a-Al2O3-La2O3-BaO (molar ratio 41.9:29.1:29.1)
functional: r2SCAN+rVV10
remark: a learned potential made the glass
density: 4.798 g/cm³
Young's modulus: 79.610 GPa
mean coordination of the cations: 5.533
mean bond length: 2.294 Å
formation energy: -3.415 eV/atom

a-Se95As5
functional: r2SCAN+rVV10
remark: a learned potential made the glass
density: 4.213 g/cm³
Young's modulus: 11.531 GPa
mean coordination: 2.044
mean bond length: 2.365 Å
formation energy: 0.078 eV/atom

lithium metagallate (LiGaO2) [Pnma]
functional: r2SCAN+U
density: 4.51 g/cm³
expt.: LiGaO2 (orthorhombic, Pna21): density = 4.175 g/cm³

a-Si44Se26Ge16Te14
functional: r2SCAN+rVV10
remark: a learned potential made the glass
density: 3.90 g/cm³

NaWO2N [C2/c]
functional: r2SCAN+rVV10
density: 5.74 g/cm³
energy above competing phases: 66 meV/atom
cohesive energy: 5.75 eV/atom

ScPdBi [P63/mmc]
functional: DFT-r2SCAN
density: 9.40 g/cm³
cohesive energy: 4.07 eV/atom
states at Fermi level: 0.314 per eV per atom

Ba3MgZn8 [P3m1]
functional: DFT-r2SCAN
remark: elastically unstable
density: 5.64 g/cm³

Ba2BiInS5 [Cmc21]
functional: r2SCAN+rVV10
density: 5.15 g/cm³
energy above competing phases: -21 meV/atom
cohesive energy: 4.30 eV/atom
expt.: density = 5.118 g/cm³ (single crystal, 293 K, X-ray density, single-crystal X-ray diffraction)

BaGaSbO [P63mc]
functional: r2SCAN+rVV10
density: 5.58 g/cm³
energy above competing phases: -57 meV/atom
cohesive energy: 4.41 eV/atom

ThGe2 [Cmmm]
functional: DFT-r2SCAN
density: 8.89 g/cm³
energy above competing phases: -51 meV/atom
cohesive energy: 5.23 eV/atom
states at Fermi level: 0.32 per eV per atom
expt.: ThGe2 (orthorhombic): density = 8.64 g/cm³

amorphous W62Zn38
functional: DFT-r2SCAN
remark: a learned potential made the glass; some cells are partly ordered
density: 14.9 g/cm³

amorphous Zr76Hf12Ti12 oxide
functional: r2SCAN+rVV10
remark: a learned potential made the glass
density: 5.84 g/cm³

a-S40As37Ga23
functional: r2SCAN+rVV10
remark: a learned potential made the glass
density: 3.854 g/cm³
Young's modulus: 34.021 GPa
mean coordination: 3.043
mean bond length: 2.366 Å
formation energy: -0.322 eV/atom

Fe2Sc2Te5 [Cmc21]
functional: DFT-r2SCAN
density: 6.36 g/cm³
energy above competing phases: 200 meV/atom
cohesive energy: 3.85 eV/atom
states at Fermi level: 0.14 per eV per atom

TiBi [P63/mmc]
functional: DFT-r2SCAN
density: 8.89 g/cm³

La4Y4Sc7AlO24 [P1]
functional: DFT-r2SCAN
density: 5.43 g/cm³
energy above competing phases: 31 meV/atom
cohesive energy: 7.09 eV/atom

BiSc3S6 [P21/m]
functional: DFT-r2SCAN
density: 4.24 g/cm³
energy above competing phases: 47 meV/atom
cohesive energy: 4.92 eV/atom

a-Zr0.56Y0.44O0.75N0.69
functional: r2SCAN+rVV10
remark: a learned potential made the glass
density: 5.358 g/cm³
Young's modulus: 129 GPa
mean coordination of the cations: 5.76
mean bond length: 2.232 Å
formation energy: -2.71 eV/atom

Sc4Ni3Ga [R-3m]
functional: DFT-r2SCAN
density: 5.40 g/cm³
energy above competing phases: 23 meV/atom
cohesive energy: 4.61 eV/atom
states at Fermi level: 0.53 per eV per atom

Ta2S5 [C2/m]
functional: r2SCAN+rVV10
density: 5.76 g/cm³
energy above competing phases: 20 meV/atom
cohesive energy: 5.59 eV/atom

Ca2LaCu [P4mm]
functional: DFT-r2SCAN
density: 3.61 g/cm³

Co2Ga2Ge [P-3m1]
functional: DFT-r2SCAN
density: 8.25 g/cm³
energy above competing phases: 18 meV/atom
cohesive energy: 3.93 eV/atom
states at Fermi level: 0.61 per eV per atom

W3Pt [Pm-3n], +2% (001) biaxial strain
functional: DFT-r2SCAN
density: 19.11 g/cm³
mean distance to the nearest neighbour: 2.590 Å
shortest distance from Pt to its first shell of neighbours: 2.794 Å
longest distance from Pt to its first shell of neighbours: 2.856 Å
strain normal to the (001) plane: -1.060 %

Ba2BiSbO2Te3 [Cm]
functional: DFT-r2SCAN
density: 6.201 g/cm³
mean distance to the nearest neighbour: 2.530 Å
lattice constant a: 14.61 Å
lattice constant b: 4.379 Å
lattice constant c: 10.09 Å
β of the conventional cell: 122.2 °